compound; symmetry; theory; result
Zn4Y3Sr; P4/mmm; r2SCAN meta-GGA; "interband contribution to ε2 at 0.5 eV 41; interband contribution to ε2 at 0.75 eV 28; interband contribution to ε2 at 1 eV 17; interband contribution to ε2 at 1.25 eV 16; interband contribution to ε2 at 1.5 eV 16; interband contribution to ε2 at 2 eV 17"
AlFe2Y2; P4/mbm; r2SCAN meta-GGA; "interband contribution to ε2 at 3 eV 12; interband contribution to ε2 at 5 eV 5.0"
BiSbAs; Cm; r2SCAN+rVV10; "interband contribution to ε2 at 0.5 eV 70; interband contribution to ε2 at 0.75 eV 54; interband contribution to ε2 at 1 eV 52; interband contribution to ε2 at 1.25 eV 51; interband contribution to ε2 at 1.5 eV 49; interband contribution to ε2 at 2 eV 40"
Ni2ScB2; I4/mmm; r2SCAN meta-GGA; "interband contribution to ε2 at 3 eV 9.7; interband contribution to ε2 at 5 eV 6.9"
SnGaRh3Ca; P-6m2; r2SCAN meta-GGA; "interband contribution to ε2 at 3 eV 6.7; interband contribution to ε2 at 5 eV 6.2"
CoFe2Zr3; P4/mmm; r2SCAN meta-GGA; "interband contribution to ε2 at 0.5 eV 32; interband contribution to ε2 at 0.75 eV 19; interband contribution to ε2 at 1 eV 17; interband contribution to ε2 at 1.25 eV 17; interband contribution to ε2 at 1.5 eV 19; interband contribution to ε2 at 2 eV 22"
Ru3Ta; Imm2; r2SCAN meta-GGA; "interband contribution to ε2 at 0.5 eV 66; interband contribution to ε2 at 0.75 eV 58; interband contribution to ε2 at 1 eV 58; interband contribution to ε2 at 1.25 eV 54; interband contribution to ε2 at 1.5 eV 50; interband contribution to ε2 at 2 eV 43"
Ga2AuNb; P4/mmm; r2SCAN meta-GGA; "interband contribution to ε2 at 3 eV 15; interband contribution to ε2 at 5 eV 14"
Ni3MgB; Pm-3m; r2SCAN meta-GGA; "interband contribution to ε2 at 0.5 eV 41; interband contribution to ε2 at 0.75 eV 41; interband contribution to ε2 at 1 eV 35; interband contribution to ε2 at 1.25 eV 33; interband contribution to ε2 at 1.5 eV 24; interband contribution to ε2 at 2 eV 15"
Y2RuCu; Fm-3m; r2SCAN meta-GGA; "interband contribution to ε2 at 3 eV 9.5; interband contribution to ε2 at 5 eV 9.7"
AlV6As; Pm-3; r2SCAN meta-GGA; "interband contribution to ε2 at 3 eV 22; interband contribution to ε2 at 5 eV 9.8"
Ir4Y2GeSi3; P-4m2; r2SCAN meta-GGA; "interband contribution to ε2 at 3 eV 12; interband contribution to ε2 at 5 eV 8.8"
RhTiP; Pnma; r2SCAN meta-GGA; "interband contribution to ε2 at 0.5 eV 40; interband contribution to ε2 at 0.75 eV 29; interband contribution to ε2 at 1 eV 32; interband contribution to ε2 at 1.25 eV 38; interband contribution to ε2 at 1.5 eV 38; interband contribution to ε2 at 2 eV 25"
Y3IrAl3Ge2; P-62m; r2SCAN meta-GGA; "interband contribution to ε2 at 0.5 eV 15; interband contribution to ε2 at 0.75 eV 5.3; interband contribution to ε2 at 1 eV 5.8; interband contribution to ε2 at 1.25 eV 13; interband contribution to ε2 at 1.5 eV 18; interband contribution to ε2 at 2 eV 20"
Ga4Pt3RhSr2; P-4m2; r2SCAN meta-GGA; "interband contribution to ε2 at 0.5 eV 74; interband contribution to ε2 at 0.75 eV 69; interband contribution to ε2 at 1 eV 41; interband contribution to ε2 at 1.25 eV 30; interband contribution to ε2 at 1.5 eV 24; interband contribution to ε2 at 2 eV 17"
AlLa5Se4; I4/m; r2SCAN+rVV10; "interband contribution to ε2 at 3 eV 4.1; interband contribution to ε2 at 5 eV 6.8"
Cu4RhMg; F-43m; r2SCAN meta-GGA; "interband contribution to ε2 at 3 eV 11; interband contribution to ε2 at 5 eV 4.5"
ZrRhIrAl; F-43m; r2SCAN meta-GGA; "interband contribution to ε2 at 0.5 eV 35; interband contribution to ε2 at 0.75 eV 32; interband contribution to ε2 at 1 eV 22; interband contribution to ε2 at 1.25 eV 12; interband contribution to ε2 at 1.5 eV 14; interband contribution to ε2 at 2 eV 19"
LaPd10Cu2; Fmmm; r2SCAN meta-GGA; "interband contribution to ε2 at 0.5 eV 89; interband contribution to ε2 at 0.75 eV 57; interband contribution to ε2 at 1 eV 38; interband contribution to ε2 at 1.25 eV 30; interband contribution to ε2 at 1.5 eV 26; interband contribution to ε2 at 2 eV 20"
Y3NiCu3; C2/m; r2SCAN meta-GGA; "interband contribution to ε2 at 3 eV 8.6; interband contribution to ε2 at 5 eV 5.5"
YGa6Al; P4/mmm; r2SCAN meta-GGA; "interband contribution to ε2 at 3 eV 12; interband contribution to ε2 at 5 eV 4.2"
Pt4Ni4W; I4/mmm; r2SCAN meta-GGA; "interband contribution to ε2 at 0.5 eV 76; interband contribution to ε2 at 0.75 eV 65; interband contribution to ε2 at 1 eV 64; interband contribution to ε2 at 1.25 eV 53; interband contribution to ε2 at 1.5 eV 50; interband contribution to ε2 at 2 eV 40"
GaRu2Ge; P4/mmm; r2SCAN meta-GGA; "interband contribution to ε2 at 3 eV 13; interband contribution to ε2 at 5 eV 7.1"
SnIn3Au4; I4/mmm; r2SCAN meta-GGA; "interband contribution to ε2 at 0.5 eV 69; interband contribution to ε2 at 0.75 eV 44; interband contribution to ε2 at 1 eV 24; interband contribution to ε2 at 1.25 eV 23; interband contribution to ε2 at 1.5 eV 29; interband contribution to ε2 at 2 eV 20"